Computed values

Cu1 Mo1 Ru2 (P4/mmm) by r2SCAN → volume 14 Å^3/atom
Ca2Ni3Cu (R-3m) by r2SCAN → mean Bader basin volume V<sub>Bader</sub> of Ca 12.7 Å3, mean Bader basin volume V<sub>Bader</sub> of Ni 16.9 Å3, mean Bader basin volume V<sub>Bader</sub> of Cu 16.4 Å3
amorphous Zr/Al-doped HfO<sub>2</sub> (11 cation % Zr and 9 cation % Al) by r2SCAN (remark: a learned potential made the glass) → low-frequency dielectric constant 18.605
Br6 K2 Mn1 Pb1 (R-3) by r2SCAN+U+rVV10 → magnitude of the Mn spin magnetic moment with spin-orbit coupling 4.55 μB